Computed values

r²SCAN+D4 gives STeTi [#11] a spectral width of the hyperbolic region of 0.00 eV, a chroma C* of 8, a CIE 1976 lightness (L*) of 65, a color coordinate a* of 6, a b* component in CIE L*a*b* color space of 5 and a lowest principal plasma energy of 0.64 eV.
r²SCAN+rVV10 with HSE06 band edges predicts that R-3c TeO3(10-11) on Pmc21 AlGaN2(010) [wurtzite (10-10)] has a valence band offset ΔE_v (positive if lower in AlGaN2) of -1.19 eV and a conduction band offset ΔE_c (positive if lower in AlGaN2) of -2.43 eV.
PBEsol+D3(BJ) gives MgBe2SeS2 [Cc] a calculated lowest direct band-gap energy E_dir of 3.066 eV.
r²SCAN gives Na3Sc2TcO6 [C2/m] a volume per atom of 11.4 Å^3/atom.
r²SCAN+rVV10 gives LiBaBi [P63/mmc] a VB1–VB2 splitting of 0.00 eV.
r²SCAN predicts that ordered Zn7Ga0.5Al0.5 [#123] has a ρλ along the worst axis of 6.87 ×10⁻¹⁶ Ω m².
r²SCAN gives Cu2GaLaSi [#129] a shear elastic modulus of 62.2 GPa, an E-modulus of 156 GPa, a Poisson coefficient of 0.25, a density ρ of 6.87 g/cm^3, a bulk modulus B of 104 GPa and a universal anisotropy index A^U of 0.40.
r²SCAN+rVV10 predicts that MnPSe3 [#148] (for T = 300 K) has a median mean free path of heat-carrying phonons of 39 nm, a median group velocity of heat-carrying phonons of 2.2 km/s and a median τ of heat-carrying phonons of 13 ps.
HSE06 predicts that In2O6TiZn [#73] has a calculated minimum direct band gap of 3.89 eV, a calculated band-gap energy (incl. SOC) of 3.83 eV, a density ρ of 6.17 g/cm^3 and an energy above the convex hull of competing phases of 92 meV per atom.
r²SCAN predicts that amorphous Cu74Y26 (remark: a learned potential made the glass) has a harmonic c_V at 100 K of 0.255 J g⁻¹ K⁻¹, a harmonic c_V at 150 K of 0.303 J g⁻¹ K⁻¹, a harmonic c_V at 200 K of 0.324 J g⁻¹ K⁻¹, a harmonic c_V at 250 K of 0.335 J g⁻¹ K⁻¹, a harmonic c_V at 300 K of 0.341 J g⁻¹ K⁻¹ and a harmonic c_V at 400 K of 0.347 J g⁻¹ K⁻¹.
HISS predicts that CoF6Zr [#148] (pressure: 3 GPa) has a calculated band-gap energy of 6.60 eV.
r²SCAN gives CdF2O2Te [#63] a shear elastic modulus of 19 GPa and an E-modulus of 51 GPa.